DFT results

formula, symmetry, functional, estimated Stokes shift of the Ce³⁺ emission [eV], estimated PL linewidth of each Ce(III) doublet component at T = 300 K [meV]
NaY2F7, R-3m, an estimate of Ce³⁺'s light (r2SCAN+U ΔSCF and a learned potential's force constants), 0.18, 169
gadolinium aluminate perovskite, "Pnma, orthorhombic", an estimate of Ce³⁺'s light (r2SCAN+U ΔSCF and a learned potential's force constants), 0.24, 205